Calculated properties

Within r2SCAN+rVV10 with HSE06 band edges, a tetragonal CaO2(001)/monoclinic LuTaO4(11-1) heterostructure is found to have a band offset VBM(film) − VBM(substrate) of 0.34 eV.
Within r2SCAN+rVV10 with HSE06 band edges, an orthorhombic In4Se3(100)/tetragonal AlGaAs2(001) [zincblende (100)] heterostructure, lattice match 2 is found to have a band offset VBM(film) − VBM(substrate) of 0.494 eV and a band offset CBM(film) − CBM(substrate) of -0.633 eV.
Within r2SCAN+rVV10 with HSE06 band edges, I41/amd BaCu2O2(112) on Fd-3m Si(111) is found to have a band offset VBM(film) − VBM(substrate) of -1.60 eV and a band offset CBM(film) − CBM(substrate) of -0.133 eV.
a trigonal La2O3(01-11)/cubic BeSe(110) heterostructure was studied in r2SCAN+rVV10 with HSE06 band edges, where its band offset VBM(film) − VBM(substrate) equals -0.870 eV and its band offset CBM(film) − CBM(substrate) equals 1.07 eV.
a tetragonal InGaSb2(100) [zincblende (110)]/monoclinic Pb2O3(100) heterostructure was studied in r2SCAN+rVV10 with HSE06 band edges, where its band offset VBM(film) − VBM(substrate) equals 1.36 eV and its band offset CBM(film) − CBM(substrate) equals -0.52 eV.
P-3m1 La2O3(0001) on Fm-3m HfO2(111) was studied in r2SCAN+rVV10 with HSE06 band edges, where its band offset VBM(film) − VBM(substrate) equals 0.99 eV and its band offset CBM(film) − CBM(substrate) equals 0.83 eV.
Within r2SCAN+rVV10 with HSE06 band edges, a rhombohedral Ba2NF(10-14)/cubic Si(110) heterostructure, lattice match 3 is found to have a band offset VBM(film) − VBM(substrate) of -0.500 eV and a band offset CBM(film) − CBM(substrate) of 0.223 eV.
Within r2SCAN+rVV10 with HSE06 band edges, Fm-3m Rb2PtCl6(111) on P-1 Fe3Al2Si3(001) is found to have a band offset VBM(film) − VBM(substrate) of -1.90 eV and a band offset CBM(film) − CBM(substrate) of 0.11 eV.
a rock-salt KF(100)/cubic CsPbBr3(100) heterostructure was studied in r2SCAN+rVV10 with HSE06 band edges, where its band offset VBM(film) − VBM(substrate) equals -3.86 eV and its band offset CBM(film) − CBM(substrate) equals 3.51 eV.
Within r2SCAN+rVV10 with HSE06 band edges, P-3m1 SnSe2(0001) on Pnma SrGd2O4(001) (remark: 4f levels left out) is found to have a band offset VBM(film) − VBM(substrate) of 0.0940 eV and a band offset CBM(film) − CBM(substrate) of -3.73 eV.
a cubic antiperovskite Ca3PN(110)/cubic AlP(110) heterostructure was studied in r2SCAN+rVV10 with HSE06 band edges, where its band offset VBM(film) − VBM(substrate) equals 1.64 eV and its band offset CBM(film) − CBM(substrate) equals 0.99 eV.
a cubic BN(110)/SiC(110) (F-43m) heterostructure was studied in r2SCAN+rVV10 with HSE06 band edges, where its band offset VBM(film) − VBM(substrate) equals -1.09 eV and its band offset CBM(film) − CBM(substrate) equals 2.48 eV.